{"compound": "SiPtGe", "space_group": "Pnma", "method": "r2SCAN meta-GGA", "cell volume [Å³]": 213.1, "number of formula units Z": 4}
{"compound": "SnCu2MgSe3Te", "space_group": "Cm", "method": "r2SCAN meta-GGA", "cell volume (16 atoms) [Å³]": 406.7, "volume per atom [Å³]": 25.42}
{"compound": "PdCo2Ti3Ge3", "space_group": "Amm2", "method": "SevenNet-0 (machine-learned potential)", "cell volume (18 atoms) [Å³]": 259.8, "volume per atom [Å³]": 14.43}
{"compound": "GaIn2ScN4", "space_group": "C2/m", "method": "PET-MAD-S 1.6 (machine-learned potential)", "cell volume [Å³]": 183.3, "number of formula units Z": 2}
{"compound": "Hf6Si2P", "space_group": "P-62m", "method": "r2SCAN meta-GGA", "cell volume (9 atoms) [Å³]": 166.0}
{"compound": "SrCaZrMoO6", "space_group": "Pmmm", "method": "GGA-PBEsol", "cell volume (Z = 1) [Å³]": 130.4}
{"compound": "W5Mo3", "space_group": "Im-3m", "method": "EAM (force field)", "cell volume (16 atoms) [Å³]": 254.4}
{"compound": "Cu2C2N2SeS", "space_group": "Cm", "method": "GGA-PBEsol", "cell volume [Å³]": 568.4, "number of atoms in the cell": 32, "volume per atom [Å³]": 17.76}
{"compound": "V2TiC", "space_group": "Cmcm", "method": "r2SCAN meta-GGA", "cell volume (16 atoms) [Å³]": 183.2, "volume per atom [Å³]": 11.45}
{"compound": "C10H10Br2O2", "space_group": "Cc", "method": "PET-OMAD-S+D3(BJ) (machine-learned potential)", "cell volume [Å³]": 1017, "number of formula units Z": 4}
{"compound": "potassium tantalum oxide", "space_group": "R-3", "method": "BEEF-vdW", "cell volume (hexagonal axes, Z = 6) [Å³]": 478.2}
{"compound": "zinc-blende GaAs", "space_group": "F-43m", "method": "r2SCAN meta-GGA", "cell volume [Å³]": 181.8, "number of atoms in the cell": 8}
{"compound": "Pb2SnGe", "space_group": "P-4m2", "method": "DFT-LDA", "cell volume [Å³]": 137.4, "number of formula units Z": 1}
{"compound": "Cr2RhRuP4", "space_group": "Pm", "method": "GGA-PBEsol", "remark": "not the ground state", "cell volume [Å³]": 100.6, "number of formula units Z": 1, "volume per atom [Å³]": 12.57}
{"compound": "SnZn2SiO6", "space_group": "R-3", "method": "GGA-PBEsol", "cell volume (hexagonal axes) [Å³]": 615.4, "number of formula units Z": 6, "volume per atom [Å³]": 10.26}
{"compound": "NbZrHfN3", "space_group": "Imm2", "method": "GGA-PBEsol", "cell volume [Å³]": 134.5, "number of formula units Z": 2}
{"compound": "pseudobrookite-type magnesium dititanate", "method": "SevenNet-l3i5 (machine-learned potential)", "cell volume [Å³]": 374.0, "number of formula units Z": 4, "volume per atom [Å³]": 11.69}
{"compound": "In7PSb6", "space_group": "I-4m2", "method": "SevenNet-0 (machine-learned potential)", "cell volume (Z = 2) [Å³]": 979.5}
{"compound": "Hf2CS", "space_group": "R3m", "method": "r2SCAN meta-GGA", "cell volume (hexagonal axes) [Å³]": 178.1, "number of atoms in the cell": 12, "volume per atom [Å³]": 14.84}
{"compound": "CdMnS2", "space_group": "P-4m2", "method": "r2SCAN+rVV10", "remark": "not the ground state", "cell volume (Z = 1) [Å³]": 83.10, "volume per atom [Å³]": 20.78}
{"compound": "Bi3Ga4As", "space_group": "P-43m", "method": "r2SCAN+rVV10", "cell volume [Å³]": 232.5, "number of atoms in the cell": 8, "volume per atom [Å³]": 29.06}
{"compound": "Ga4Zn5Ca2Sr", "space_group": "C2", "method": "GGA-PBEsol", "cell volume (24 atoms) [Å³]": 453.1}
{"compound": "Zr4CN", "space_group": "Cmmm", "method": "MACE-MPA-0 (machine-learned potential)", "cell volume (Z = 2) [Å³]": 199.2}
{"compound": "In2LaNaI6", "space_group": "R3", "method": "PET-OMat-S (machine-learned potential)", "cell volume (hexagonal axes) [Å³]": 1405, "number of atoms in the cell": 30}
{"compound": "Ga4Cd3PtSr2", "space_group": "P-4m2", "method": "HSE06 hybrid DFT", "cell volume [Å³]": 232.0, "number of atoms in the cell": 10, "volume per atom [Å³]": 23.20}
{"compound": "CrB-type YGe", "method": "PET-OMat-S (machine-learned potential)", "cell volume (Z = 4) [Å³]": 183.7}
{"compound": "PbSi8C", "space_group": "R3m", "method": "r2SCAN meta-GGA", "cell volume (hexagonal axes, Z = 3) [Å³]": 592.4}
{"compound": "copper tantalum sulfide", "space_group": "P-43m", "method": "DFT-LDA", "cell volume [Å³]": 141.2, "number of formula units Z": 1, "volume per atom [Å³]": 17.65}
{"compound": "chlorine", "space_group": "Cmce", "method": "PBE+D3(BJ)", "cell volume (8 atoms) [Å³]": 231.5}
{"compound": "Ca6As2N", "space_group": "P2_1/c", "method": "r2SCAN+rVV10", "cell volume (Z = 2) [Å³]": 469.1, "volume per atom [Å³]": 26.06}
{"compound": "SnTaTi2", "space_group": "P4/mmm", "method": "GGA-PBEsol", "cell volume [Å³]": 70.52, "number of formula units Z": 1}
{"compound": "SnSi3Ge4", "space_group": "I2_12_12_1", "method": "MACE-MPA-0 (machine-learned potential)", "cell volume [Å³]": 744.7, "number of formula units Z": 4}